Computed values

Calculations on ordered WTe1.5Se1.5 (P-1, #2) with rVV10 yield a WTe3–WSe3 mixing energy (Cmcm endmembers as reference) of 17.82 meV/atom.